Within r2SCAN+rVV10 with HSE06 band edges, the P4/nmm Bi2OS2(001)/Fm-3m CaS(100) heterojunction, lattice match 2 is found to have a band offset VBM(film) − VBM(substrate) of 0.177 eV and a band offset CBM(film) − CBM(substrate) of -2.28 eV.
Fm-3m KI(110) on R-3m KSmS2(0001), fit 3 was studied in r2SCAN+rVV10 with HSE06 band edges (remark: 4f levels left out), where its band offset VBM(film) − VBM(substrate) equals -0.772 eV and its band offset CBM(film) − CBM(substrate) equals 0.848 eV.
the P4/nmm WO3(001)/I-43d Bi4Ge3O12(100) heterojunction was studied in r2SCAN+rVV10 with HSE06 band edges, where its band offset VBM(film) − VBM(substrate) equals -1.35 eV.
the R-3m KLaO2(0001)/P21/c La2SiO5(10-1) heterojunction was studied in r2SCAN+rVV10 with HSE06 band edges, where its band offset VBM(film) − VBM(substrate) equals 3.88 eV and its band offset CBM(film) − CBM(substrate) equals 2.77 eV.
Within r2SCAN+rVV10 with HSE06 band edges, F-43m GaP(110) on Pbam Ca2SnO4(101) is found to have a band offset VBM(film) − VBM(substrate) of 2.14 eV and a band offset CBM(film) − CBM(substrate) of -0.119 eV.
the R-3m CsICl2(01-12)/Pn-3m Cu2O(111) heterojunction was studied in r2SCAN+rVV10 with HSE06 band edges, where its band offset VBM(film) − VBM(substrate) equals -1.42 eV and its band offset CBM(film) − CBM(substrate) equals -0.167 eV.
Within r2SCAN+rVV10 with dielectric-dependent hybrid r2SCAN band edges, the I-42d CuAlS2(110)/F-43m BeSe(110) heterojunction is found to have a band offset VBM(film) − VBM(substrate) of 0.29 eV.
the P21/c LaTaO4(100)/R-3c LaAlO3(10-14) heterojunction was studied in r2SCAN+rVV10 with HSE06 band edges, where its band offset VBM(film) − VBM(substrate) equals -0.106 eV and its band offset CBM(film) − CBM(substrate) equals -0.351 eV.